Crystal	Symmetry	Functional	Volume [Å³ per atom]
monoclinic CuO$_5$TeTi	No. 14	r2SCAN+rVV10	12